DFT results

Ba₃CuTi₂O₈ [C2/m, no. 12] was studied in r²SCAN+U, where its total spin moment equals 1.00 μB/formula unit.